Hf3S4Te2 (P3m1) by r²SCAN+D3(BJ) -> computed band gap 0.00 eV
C6H20I4N2O2Pb (P21/c) by r²SCAN+rVV10 -> mean Bader basin volume (N) 13.2 Å³, mean Bader basin volume (H) 5.0 Å³, mean Bader basin volume (Pb) 27.0 Å³, mean Bader basin volume (C) 7.9 Å³, mean Bader basin volume (O) 16.1 Å³, mean Bader basin volume (I) 51.1 Å³
Hf2SSe3 (Fmm2) by LDA -> density of states within about 0.2 eV of the Fermi level 0.489 states/eV per atom
Sr6Y2Al4O15 (C2) by HSE06 -> computed band gap 5.72 eV
AlCuSe4Zn2 (I-42m) by GW (G0W0 from r²SCAN) -> quasiparticle weight at valence top 0.73, quasiparticle weight at conduction bottom 0.81
Th2Zn (I4/mcm) by r2SCAN -> states at Fermi level with spin-orbit coupling 0.84 per eV per atom
InAs/Al0.5625Ga0.4375P0.1875Sb0.8125 interface, coherently strained to (001)-oriented InP by HSE06 + spin-orbit coupling -> electron barrier from the first layer into the second 1.14 eV, hole barrier from the first layer into the second -0.272 eV, computed first layer's gap 0.319 eV, computed second layer's gap 1.18 eV
Nb3SiTe6 (Pnma) by r²SCAN+rVV10 -> states at the Fermi level 0.35 per eV per atom
Ba8In2Si (C2/m) by r2SCAN -> states at the Fermi level per eV per atom of its element (Ba 5d) 0.32, states at the Fermi level per eV per atom of its element (In 5s) 0.017, states at the Fermi level per eV per atom of its element (In 5p) 0.35, states at the Fermi level per eV per atom of its element (Si 3p) 0.17
InRh2Y2 (Immm), (011)-oriented surface, outermost layer half a plane of In, subsurface Rh by r2SCAN -> outer atoms move out from slab middle (In) 0.02 Å
NbSiTe (P4/nmm) by r²SCAN+rVV10 -> volume 21.0 Å³ per atom
ordered Ba0.5Sr0.25Ca0.25S (P2/m) by r²SCAN+rVV10 -> volume 28.7 Å³ per atom
ordered Ge0.5Si0.5O2 (I41md), -1% uniaxial strain along [110] by PBEsol -> lowest optical phonon at the zone centre (negative if imaginary) 183.2 cm⁻¹, mean lattice thermal conductivity at 300 K 31.34 W/(m K), lattice thermal conductivity across the c axis at 300 K 27.75 W/(m K), lattice thermal conductivity along the c axis at 300 K 38.52 W/(m K), mean lattice thermal conductivity at 300 K with a single isotope of each element 32.53 W/(m K)
BaPdAu2 (R-3m) by r2SCAN -> states at the Fermi level 0.52 per eV per atom
CuPt-ordered InAs0.5P0.5 (R3m), P_In defect, site 3a at 0 0 0 by r²SCAN+rVV10 with HSE06 band edges -> transition level above valence band (+2/+1) 0.73 eV, transition level below conduction band (+2/+1) 0.10 eV, transition level above valence band (+1/0) 0.79 eV, transition level below conduction band (+1/0) 0.04 eV
ordered CdSiAs0.5P1.5 (C2) by r²SCAN, without spin-orbit coupling, over all directions -> electron effective mass 0.37 electron masses
In (101)/rutile-type SiO2 (110) stack by r²SCAN+rVV10 -> spacing 2.40 Å
Cr2O8ScTl (C2/m) by r²SCAN+U -> bulk modulus 29 GPa
scheelite-type barium tungstate (I41/a) by r2SCAN -> volume 16.9 Å³ per atom
LaRhGa (P-62m) by r2SCAN (remark: metallic, and in good metals electrons carry most of the heat) -> bulk over shear modulus 4.20, longitudinal sound speed 3.84 km/s, transverse sound speed 1.63 km/s, mean sound speed 1.85 km/s, Debye temperature 200 K, minimum lattice thermal conductivity 0.52 W/(m K)
BiGe2ScTe5 (P3m1) by HSE06 -> computed smallest direct gap 0.981 eV
AgLa3Se7Si (P63), Sr_Ag defect, in the growth that favours it most by r²SCAN with HSE06 band edges -> formation energy with Fermi level in mid gap 1.67 eV
Sc2Ni (C2/m) by r2SCAN -> states at the Fermi level per eV per atom of its element (Sc 3d) 0.75, states at the Fermi level per eV per atom of its element (Ni 3d) 0.26
Mn2Se4Zn (Fd-3m) by PBEsol -> plasma energy (carriers by spin, majority) 2.5 eV, states at Fermi level (carriers by spin, majority) 0.33 per eV per atom, electron phonon coupling lambda (carriers by spin, majority) 0.86, transport electron phonon coupling (carriers by spin, majority) 0.87, plasma energy (carriers by spin, minority) 1.4 eV, states at Fermi level (carriers by spin, minority) 0.21 per eV per atom
Al3NiY3 (P-1), Au_Ni defect, 1 in 4 by r2SCAN (remark: doubtful: the average over energy may be far from the value at the Fermi level itself, and can even change the other way) -> density of states within about 0.4 eV of the Fermi level 0.780 states/eV per atom
LiNb2Rh4Sb3TeV (P-42m) by r2SCAN -> bulk modulus 138 GPa
Ge2La6MgS14 (P3), electrons in the conduction band by r²SCAN + spin-orbit coupling -> Seebeck coefficient at 600 K (doping 1e+18 per cm³) -660 μV/K, Seebeck coefficient at 600 K (doping 1e+19 per cm³) -462 μV/K, Seebeck coefficient at 600 K (doping 1e+20 per cm³) -268 μV/K, Seebeck coefficient at 600 K (doping 1e+21 per cm³) -99 μV/K
Hf3P2Ru3Si (P-62m) by r2SCAN -> shear modulus 115 GPa, Young's modulus 295 GPa, Poisson ratio 0.29, density 11.4 g/cm³, hydrostatic bulk modulus 230 GPa, universal anisotropy index 0.10
BiHO6Se2 (Cc), small electron polaron by r²SCAN+rVV10 -> trapping energy 1.14 eV, level below conduction band 3.22 eV, distortion energy 2.08 eV, hopping barrier 0.89 eV
CuHf3Sb2Zr3 (P-62m), Mössbauer signal from 121Sb nuclei by r2SCAN -> isomer shift against InSb (Sb) 2.26 mm/s, quadrupole coupling (Sb) -0.48 mm/s, field gradient Vzz (Sb) 1.10 ×10²¹ V/m², field gradient's asymmetry (Sb) 0.00
Al2Ni3V (P4/mmm), v_Al^× defect, Al-rich by r2SCAN -> formation energy 2.71 eV
Ba2MoO6Ta (Fm-3m) by r²SCAN+U -> formation energy -3.11 eV per atom